compound & space group & functional & remark & result \\
\hline
amorphous Ge–P–Se (15 at.% Ge, 12 at.% P and 73 at.% Se) & - & r2SCAN+rVV10 & a learned potential made the glass & vibrational entropy at 300 K 4.75 k_B per atom; ZPVE 30.2 meV atom⁻¹ \\
La2Mn2Zn15 & R-3m & DFT-r2SCAN & - & E_above_hull 10 meV atom⁻¹; E$_{coh}$ 2.19 eV atom⁻¹; Fermi-level density of states 0.27 per eV per atom; band-structure Sommerfeld coefficient γ$_{band}$ 12.2 mJ/(mol K²); density 7.28 g/cm³ \\
V$_3$Mo$_3$Al$_2$ & R32 & DFT-r2SCAN & - & E_above_hull 15 meV atom⁻¹; E$_{coh}$ 5.02 eV atom⁻¹; Fermi-level density of states 0.66 per eV per atom; band-structure Sommerfeld coefficient γ$_{band}$ 12.48 mJ/(mol K²); density 7.15 g/cm³ \\
Sc$_2$RuCo & Fm-3m & DFT-PBEsol & - & min. optical phonon freq. at Γ (imag. as negative) 172.2 cm^-1; average linear CTE at room temperature 9.324 ppm/K; Grüneisen constant γ at room temperature 1.576; C$_p$ at room temperature 95.56 J/(mol K); S at 298.15 K 119.28 J/(mol K) \\
BaGaN & C2/m & DFT-r2SCAN & - & E_above_hull 53 meV atom⁻¹; E$_{coh}$ 3.85 eV atom⁻¹; Fermi-level density of states 0.24 per eV per atom; band-structure Sommerfeld coefficient γ$_{band}$ 1.71 mJ/(mol K²); density 5.20 g/cm³ \\
Ti4IrAu & P4/mmm & PBEsol+DMFT & - & electronic specific-heat coefficient γ 8.604 mJ/(mol K²) \\
amorphous Fe–W–Hf–P (68 at.% Fe, 12 at.% W, 11 at.% Hf and 9 at.% P) & - & DFT-r2SCAN & a learned potential made the glass & vibrational entropy at 300 K 3.84 k_B per atom; ZPVE 34.5 meV atom⁻¹ \\
Sc$_8$CP$_3$Se$_4$ & R-3m & DFT-r2SCAN & - & E_above_hull 26 meV atom⁻¹; E$_{coh}$ 5.47 eV atom⁻¹; Fermi-level density of states 0.36 per eV per atom; band-structure Sommerfeld coefficient γ$_{band}$ 13.6 mJ/(mol K²); density 4.31 g/cm³ \\